Calculated properties

Li2Ti3O7 (P21/m) / r2SCAN meta-GGA / average Bader volume of Li: 3.2 Å^3 / average Bader volume of Ti: 7.0 Å^3 / average Bader volume of O: 14.7 Å^3
Nb3BP (Cmcm) / r2SCAN meta-GGA / calculated VBM–CBM gap: 0.00 eV
LaAgZnAs2 (P3m1) / r2SCAN meta-GGA / Vzz(La): 1.95 ×10²¹ V/m² / EFG asymmetry parameter η at the La site: 0.00 / magnitude of CQ(La): 9.71 MHz / highest zero-field quadrupole resonance frequency of the La nuclei: 2.08 MHz / Vzz(Ag): 2.43 ×10²¹ V/m² / EFG asymmetry parameter η at the Ag site: 0.00
Hf2Se3S3 (Pm), electrons as charge carriers / r²SCAN + SOC (remark: The undoped crystal's own electrons and holes change the coefficient by 10 μV/K or more up to 10¹⁹ per cm³ at 900 K, and the second set's often at heavier doping and lower temperature too. Those values hang on the gap, and on giving electrons and holes the same relaxation time. r2SCAN usually makes a gap too narrow. HSE06 gives these bands a gap of 1.21 eV) / thermopower at 600 K for a doping level of 1e+18 cm⁻³: -663 μV/K / thermopower at 600 K for a doping level of 1e+19 cm⁻³: -475 μV/K / thermopower at 600 K for a doping level of 1e+20 cm⁻³: -280 μV/K / thermopower at 600 K for a doping level of 1e+21 cm⁻³: -99 μV/K
Mn4O7F (P21) / r²SCAN+U / DOS at the Fermi level: 0.078 per eV per atom
YHfSn (P4/nmm) / r2SCAN meta-GGA / abs. cross section per particle volume (small sphere in water, 400–700 nm): 17 μm²/μm³ / abs. cross section per particle volume (small sphere in water, 700–1350 nm): 6.3 μm²/μm³
TlMoOI4 (C2) / r²SCAN+U+rVV10 / in-plane conduction-band effective mass: 2.8 m₀ / DOS effective mass md* of the conduction band: 6.5 m₀ / conduction-band effective DOS at 300 K: 4.1e+20 per cm³ / E(next same-spin CB) − E(lowest CB): 0.03 eV / hole effective mass: 1.1 m₀ / hole eff. mass (in-plane): 1.0 m₀
CaGdON (P4/mmm) / r2SCAN meta-GGA / ΔE_hull: 50 meV atom⁻¹ / atomization energy per atom: 5.88 eV per atom / D_calc: 6.41 g/cc